* amorphous Ge30Sb15Se37Te18: r2SCAN+rVV10 (remark: a learned potential made the glass) vibrational entropy at 300 K 5.26 k_B per atom, zero-point energy 23.3 meV/atom
* NaMoCl6 (space group R-3), +3% uniaxial strain along [0001]: PBEsol+DMFT electronic heat capacity coefficient γ 51.144 mJ/(mol K²)
* Ca2MnGaS5 (space group Cmc21): r2SCAN isochoric heat capacity (50 K) 46.8 J/(mol K), isochoric heat capacity (100 K) 118.8 J/(mol K), isochoric heat capacity (200 K) 184.5 J/(mol K), isochoric heat capacity (298 K) 204.3 J/(mol K), isochoric heat capacity (600 K) 219.6 J/(mol K), isochoric heat capacity (1000 K) 222.3 J/(mol K)
* BaAg2TiS4 (space group I222): r2SCAN vibrational entropy (50 K) 60.0 J/(mol K), vibrational entropy (100 K) 132.8 J/(mol K), vibrational entropy (200 K) 237.6 J/(mol K), vibrational entropy (298 K) 308.0 J/(mol K), vibrational entropy (600 K) 441.6 J/(mol K), vibrational entropy (1000 K) 542.4 J/(mol K)